Computed values

DFT-r2SCAN gives orthorhombic CaIrZn (Imma) a volume of the unit cell (Z = 4) of 214.0 Å³ and a volume per atom of 17.83 Å³.
SevenNet-0 (machine-learned potential) predicts that Ti3VCr2N6 (C2/m) has a unit cell volume of 217.8 Å³ and a number of atoms in the cell of 24.
r2SCAN+rVV10 gives trigonal Sb₂As (P3̄m1) a cell volume of 76.98 Å³ and a number of formula units Z of 1.
PET-OMat-S (machine-learned potential) predicts that monoclinic CrTa₄NbGe₆ (P2/m) has a cell volume (12 atoms) of 214.4 Å³.
DFT-r2SCAN gives monoclinic Ca₃Ga₃As₄ (P2/m) a cell volume V of 476.2 Å³ and a number of atoms in the cell of 20.
r2SCAN+D3(BJ) gives Bi4S3Te3 (Cm) a conventional cell volume (20 atoms) of 604.9 Å³.
DFT-r2SCAN gives monoclinic NaCu₂F₈ (C2/m) a cell volume V of 283.6 Å³, a number of atoms in the cell of 22 and a volume per atom of 12.89 Å³.
DFT-r2SCAN gives trigonal Mg₃O₂Se (P3̄m1) a unit-cell volume of 75.83 Å³ and a number of atoms in the cell of 6.
SCAN+rVV10 predicts that rhombohedral Sc₃AlTe₆ (R3̄) has a volume of the conventional unit cell (hexagonal axes, Z = 3) of 862.3 Å³.
DFT-r2SCAN predicts that MnB2 (P6/mmm) (remark: not the ground state; doubtful) has a volume of the unit cell (Z = 1) of 23.99 Å³.
DFT-r2SCAN gives SrHfAu2 (P4/mmm) a unit cell volume of 92.27 Å³ and a number of atoms in the cell of 4.
PBE0-1/3 gives trigonal CsGaSbH (P3m1) a cell volume V (4 atoms) of 113.2 Å³.
DFT-r2SCAN gives trigonal HfAs₂O₆F₂ (P3̄) a volume of the unit cell (11 atoms) of 173.9 Å³.
DFT-PBEsol gives orthorhombic beta-LiAlO₂ a cell volume of 161.9 Å³ and a number of formula units Z of 4.
DFT-PBE predicts that MnO (R-3m) has a conventional cell volume (hexagonal axes, 6 atoms) of 65.42 Å³.
DFT-r2SCAN gives orthorhombic PdPt₆Zn₅ (Immm) a cell volume V (Z = 2) of 344.2 Å³.